Simulation summary

A defect pair of a substitutional B impurity at the C site and an O interstitial in 4H-silicon carbide was studied in HSE, where its binding energy (positive if they attract) (B_C(+1) + O_i(+1) → B_C–O_i(+2)) equals 3.20 eV, its binding energy (positive if they attract) (B_C(0) + O_i(+1) → B_C–O_i(+1)) equals 3.26 eV and its binding energy (positive if they attract) (B_C(-1) + O_i(0) → B_C–O_i(-1)) equals 0.59 eV.